Calculated properties

Crystal, Space group, System, Method, Result
tetragonal Nb2HfTe2, I4/mmm, -, r2SCAN+rVV10, unscreened plasma energy of free electrons 3.55 eV; least unscreened plasma energy over polarisations 1.64 eV; lowest plasmon 19.15 eV; sunlight absorbed by an opaque piece 52 %; daylight through a 10 nm film 26 %; width of hyperbolic range 0.00 eV
SrGe6N8, Imm2, -, r²SCAN, shear modulus 72.8 GPa; Young's modulus 181 GPa; Poisson ratio 0.25; density 5.17 g/cm³; hydrostatic bulk modulus 118 GPa; universal anisotropy index 0.30
monoclinic Ga5Cu, P2_1/m, -, r²SCAN, unscreened plasma energy of free electrons 6.46 eV; least unscreened plasma energy over polarisations 5.41 eV; lowest plasmon 14.04 eV; plasmonic quality −ε1/ε2 at 633 nm 0.38; sunlight absorbed by an opaque piece 24 %; daylight through a 10 nm film 10 %
trigonal Li2BaMgP2O8, P-3, -, r²SCAN, quadrupole coupling size (Ba) 17.5 MHz; highest NQR line (Ba) 8.76 MHz; field gradient Vzz (Mg) -0.11 ×10²¹ V/m²; field gradient's asymmetry (Mg) 0.00; quadrupole coupling size (Mg) 0.531 MHz; highest NQR line (Mg) 0.159 MHz
tetragonal Sc3O4, I4/mmm, -, r²SCAN, formation energy -3.5 eV per atom
cubic SnCuRuNb, F-43m, recoil-free γ-ray resonance absorption by tin-119, r²SCAN, isomer shift against CaSnO3 or SnO2 (Sn) 1.16 mm/s; quadrupole splitting (Sn) 0.00 mm/s
CdCN2 (01-12) [R-3m]/GeSb2Te4 (0001) [R-3m] junction, -, -, r2SCAN+rVV10, work of separation 0.408 J/m²; shortest distance across 3.11 Å; interface dipole 0.196 eV
CrB-type VB, -, -1.5% strain applied along the [100] axis, SevenNet-0 (machine-learned potential), "energy relative to the unstrained cell 1.372 meV/atom; uniaxial stress, positive in tension -3.146 GPa"
triclinic Al2Si4O12, P-1, "(001) facet, 2 O termination above O, from the bulk band edges", r2SCAN+rVV10, surface electron affinity 3.6 eV
hexagonal CuNi6Ge, P-6m2, -, N12, net magnetic moment 0.1 μB per atom
rhombohedral TcGd6O12, R-3, -, r²SCAN, hole mass (in the ab plane) 30 m_e; hole mass (along c) 3.7 m_e
tetragonal SnHfCa3O7, I4mm, -, HSE06, calculated band gap 4.7 eV
tetragonal Hf2GeSiO8, P-4m2, -, LDA, hole mass (harmonic mean over directions) 3.443 m_e
MnFeRh2, P4/mmm, -, r²SCAN, volume 14 Å³ per atom
monoclinic Sn2K4Ge2As2SbP, Pm, "SL with (m, n) = (2, 2)", PBEsol, calculated band gap 0.3 eV
YbSi3, I4/mmm, -, r²SCAN, mean Bader basin volume (Yb) 14.8 Å³; mean Bader basin volume (Si) 17.8 Å³